Simulation summary

α-alumina (No. 167), pair made of carbon substituting for aluminum and chlorine substituting for oxygen by DFT-r2SCAN (remark: C_Al–Cl_O(-3) has rearranged away from the named sites; C_Al–Cl_O(-4) can rearrange into a lower defect; C_Al–Cl_O(-4) has rearranged away from the named sites; C_Al–Cl_O(-4) may not be converged; C_Al–Cl_O can rearrange into a lower defect) => (3-/4-) CTL above the VBM 6.04 eV
Sn(SeO3)2 (tin(IV) selenite) (No. 14), missing oxygen atom, site 4e at 0.28 0.16 0.2 by r2SCAN with HSE06 band edges => (-/2-) CTL above the VBM 3.97 eV, (-/2-) CTL below the CBM 0.98 eV
In2Te2Se (No. 9), antisite selenium on the indium sublattice, site 4a at 0.05 0.26 0.51 by DFT-HSE06 => (2+/+) CTL above the VBM 0.17 eV, (2+/+) CTL below the CBM 1.52 eV, (+/0) CTL above the VBM 0.45 eV, (+/0) CTL below the CBM 1.24 eV, (0/-) CTL above the VBM 0.66 eV, (0/-) CTL below the CBM 1.03 eV
Ge8Se7S (No. 2), selenium interstitial by DFT-HSE06 (remark: further charges may be stable) => (0/2-) CTL above the VBM 0.95 eV, (0/2-) CTL below the CBM 0.48 eV